InLa3O6 (space group Cmc2_1), hydrogen interstitial (H_{i}) by r2SCAN with HSE06 band edges → (+/-) defect level above the top of the valence band 3.15 eV, (+/-) defect level below the bottom of the conduction band 1.13 eV
Zn2OS (space group I-42d), sulfur vacancy (V_{S}) by DD-RSH-CAM (remark: further charges may be stable) → (2+/0) defect level above the top of the valence band 2.39 eV, (2+/0) defect level below the bottom of the conduction band 0.94 eV
PbTiO3 (space group C2/c), interstitial H by DD-RSH-CAM → (+/0) defect level above the top of the valence band 3.65 eV, (0/-) defect level above the top of the valence band 3.96 eV
K2Sn(NH2)6 (space group R-3), K vacancy by hybrid DFT (HSE06) (remark: further charges may be stable) → (0/-) defect level above the top of the valence band 0.95 eV, (0/-) defect level below the bottom of the conduction band 2.89 eV
baddeleyite (zirconium dioxide), hafnium-on-zirconium substitution paired with a lanthanum-on-zirconium substitution (Hf_{Zr}–La_{Zr}) by hybrid DFT (HSE06) → (0/-) defect level above the top of the valence band 0.76 eV, (0/-) defect level below the bottom of the conduction band 4.44 eV
Cd7MgTe8 (space group F-43m), cadmium antisite on the tellurium site (Cd_{Te}), crystallographic site 16e, x/a = 0.62, y/b = 0.62, z/c = 0.62 by hybrid DFT (HSE06) → (2+/+) defect level above the top of the valence band 1.14 eV, (2+/+) defect level below the bottom of the conduction band 0.62 eV, (+/0) defect level above the top of the valence band 1.21 eV, (+/0) defect level below the bottom of the conduction band 0.55 eV, (0/-) defect level above the top of the valence band 1.73 eV, (0/-) defect level below the bottom of the conduction band 0.03 eV
YSbS3 (space group P2_1/m), sulfur vacancy (V_{S}), crystallographic site 2e, x/a = 0.46, y/b = 0.25, z/c = 0.33 by r2SCAN+rVV10 with HSE06 band edges (remark: further charges may be stable) → (2+/0) defect level above the top of the valence band 0.74 eV, (2+/0) defect level below the bottom of the conduction band 0.64 eV, (0/2-) defect level above the top of the valence band 1.19 eV, (0/2-) defect level below the bottom of the conduction band 0.20 eV
CdMg2Se3 (space group Cc), hydrogen interstitial (H_{i}) by r2SCAN+rVV10 with HSE06 band edges → (+/-) defect level above the top of the valence band 1.81 eV, (+/-) defect level below the bottom of the conduction band 1.07 eV
rock-salt rubidium hydride (space group Fm-3m), lithium interstitial (Li_{i}) by hybrid DFT (HSE06) → (+/0) defect level above the top of the valence band 3.77 eV, (+/0) defect level below the bottom of the conduction band 0.13 eV
zinc antimonite (space group P4_2/mbc), tellurium-on-antimony substitution (Te_{Sb}) by r2SCAN with HSE06 band edges (remark: further charges may be stable) → (-/3-) defect level above the top of the valence band 3.07 eV, (-/3-) defect level below the bottom of the conduction band 0.56 eV
CuCaN (space group P4_2/mmc), nitrogen vacancy (V_{N}) by DD-RSH-CAM → (+/0) defect level above the top of the valence band 1.59 eV, (+/0) defect level below the bottom of the conduction band 0.31 eV
lanthanum copper oxyselenide (space group P4/nmm), magnesium-on-lanthanum substitution (Mg_{La}) by r2SCAN with HSE06 band edges → (0/-) defect level above the top of the valence band 0.04 eV, (0/-) defect level below the bottom of the conduction band 2.68 eV
A-type lanthana, yttrium-on-lanthanum substitution (Y_{La}) by hybrid DFT (HSE06) → (+/0) defect level above the top of the valence band 0.43 eV, (+/0) defect level below the bottom of the conduction band 4.88 eV
beta-Ga2O3 (space group C2/m), interstitial Ag by DD-RSH-CAM (remark: further charges may be stable) → (3+/2+) defect level above the top of the valence band 1.26 eV, (3+/2+) defect level below the bottom of the conduction band 4.47 eV, (2+/+) defect level above the top of the valence band 1.83 eV, (2+/+) defect level below the bottom of the conduction band 3.90 eV, (+/0) defect level above the top of the valence band 5.70 eV, (+/0) defect level below the bottom of the conduction band 0.03 eV
Cd5SeS4 (space group R3m), fluorine-on-selenium substitution (F_{Se}) by r2SCAN+rVV10 with HSE06 band edges → (+/-) defect level above the top of the valence band 1.54 eV, (+/-) defect level below the bottom of the conduction band 0.17 eV
BeSiAsP (space group Cc), carbon-on-phosphorus substitution (C_{P}) by r2SCAN with HSE06 band edges → (0/-) defect level above the top of the valence band 0.05 eV, (0/-) defect level below the bottom of the conduction band 1.66 eV
orthorhombic SiP2 (space group Pbam), interstitial H by hybrid DFT (HSE06) → (+/-) defect level above the top of the valence band 1.40 eV, (+/-) defect level below the bottom of the conduction band 0.47 eV
Mg2TeSe (space group Cm), fluorine-on-tellurium substitution (F_{Te}), crystallographic site 2a located at 0.43, 0, 0.8 by r2SCAN+rVV10 with HSE06 band edges → (+/0) defect level above the top of the valence band 2.29 eV, (+/0) defect level below the bottom of the conduction band 0.72 eV, (0/-) defect level above the top of the valence band 2.52 eV, (0/-) defect level below the bottom of the conduction band 0.49 eV
Te2O3F2 (space group P-1), oxygen vacancy (V_{O}), Wyckoff site 2i, x = 0.39, y = 0.15, z = 0.07 by r2SCAN+rVV10 with HSE06 band edges (remark: further charges may be stable) → (2+/0) defect level above the top of the valence band 2.22 eV, (2+/0) defect level below the bottom of the conduction band 2.44 eV, (0/2-) defect level above the top of the valence band 3.34 eV, (0/2-) defect level below the bottom of the conduction band 1.32 eV
MgZn2O3 (space group Imm2), Cr on Mg's site by hybrid DFT (HSE06) (remark: further charges may be stable) → (2+/+) defect level above the top of the valence band 1.57 eV, (2+/+) defect level below the bottom of the conduction band 1.63 eV, (+/0) defect level above the top of the valence band 3.03 eV, (+/0) defect level below the bottom of the conduction band 0.18 eV
Cs2I4O11 (space group P2_1/c), holmium-on-cesium substitution (Ho_{Cs}), crystallographic site 4e, x/a = 0.37, y/b = 0.25, z/c = 0.43 by hybrid DFT (HSE06) (remark: further charges may be stable; 4f levels left out) → (2+/0) defect level above the top of the valence band 2.35 eV, (2+/0) defect level below the bottom of the conduction band 1.98 eV
wurtzite ZnO (space group P63mc), Cl on O's site next to N on O's site by PBE0 → (+/0) defect level above the top of the valence band 1.43 eV
Ca3Cu2Zn2As4 (space group P-3m1), Cu vacancy by hybrid DFT (HSE06) → (0/-) defect level above the top of the valence band 0.00 eV, (0/-) defect level below the bottom of the conduction band 0.67 eV
SiAs4Se8 (space group F-43m), arsenic vacancy (V_{As}) by r2SCAN+rVV10 with HSE06 band edges (remark: further charges may be stable) → (+/-) defect level above the top of the valence band 0.26 eV, (+/-) defect level below the bottom of the conduction band 0.77 eV, (-/2-) defect level above the top of the valence band 0.45 eV, (-/2-) defect level below the bottom of the conduction band 0.58 eV, (2-/3-) defect level above the top of the valence band 0.52 eV, (2-/3-) defect level below the bottom of the conduction band 0.51 eV